crystal; space group; functional; remark; energy required to liberate one H₂ molecule [eV per molecule]
MgBe₂H₆; C2/c; r²SCANh; the crystal is unstable; 0.24